DFT results

According to r²SCAN+rVV10, AlN(112̄0) [P6₃mc]/Li₂O(111) [Fm3̄m] has an interfacial work of separation of 1.37 J/m^2, a shortest film–substrate distance of 1.81 Å and a dipole potential step across the interface of 2.76 eV.

According to r²SCAN+rVV10, Al(100) [Fm3̄m]/ZnSb(100) [Pbca] (remark: this method failed a lab check: work of separation) has an interfacial work of separation of 0.932 J/m^2.

According to r²SCAN+rVV10, P63/mmc Na3As(0001) on P-3m1 CaCd2As2(0001) has an interfacial work of separation of 0.83 J/m^2, a shortest film–substrate distance of 2.79 Å and a dipole potential step across the interface of -2.02 eV.

According to r²SCAN+rVV10, Pmc21 InGaN2(100) [wurtzite (11-20)] on F-43m ZnSe(100) has an interfacial work of separation of 1.54 J/m^2, a shortest film–substrate distance of 1.92 Å and a dipole potential step across the interface of -0.0713 eV.

At the r²SCAN+rVV10 level, CoSn(101̄0) [P6/mmm]/TaN(100) [Fm3̄m], lattice match 2 shows an interfacial work of separation of 2.24 J/m^2, a shortest film–substrate distance of 1.93 Å and a contact potential of 1.32 eV.

At the r²SCAN+rVV10 level, AgCl(100) [Fm3̄m]/LaAlO₃(100) [Pm3̄m] shows an interfacial work of separation of 1.05 J/m^2, a shortest film–substrate distance of 2.47 Å and a dipole potential step across the interface of 0.446 eV.

According to r²SCAN+rVV10, TiAl₃(101) [I4/mmm]/AcH₂(111) [Fm3̄m] has an interfacial work of separation of 1.95 J/m^2, a shortest film–substrate distance of 1.88 Å and a contact potential of 2.15 eV.

According to r²SCAN+rVV10, GaAs(100) [F4̄3m]/MgF₂(100) [P4₂/mnm] has an interfacial work of separation of 0.21 J/m^2, a shortest film–substrate distance of 2.29 Å and a dipole potential step across the interface of 0.05 eV.